DFT results

## Mn₃Sn₂ (Pnma)
PBEsol results
plasma frequency of the majority-spin carriers: 1.4 eV
N(E_F) for majority spin: 0.30 per eV per atom
EPC constant λ (majority spin): 0.28
spin-resolved λ_tr for the majority channel: 0.27
minority-spin plasma energy: 1.2 eV
N(E_F) for minority spin: 0.45 per eV per atom

## B2 NdTl
r2SCAN results
Drude plasma frequency: 3.5 eV
r.m.s. band velocity at the Fermi level: 0.46 ×10⁶ m/s
ω_log: 5.6 meV
ħω̄_2: 8.0 meV
Eliashberg function moment 2∫ω α²F(ω) dω: 18 meV²
λ-weighted median phonon energy: 5.9 meV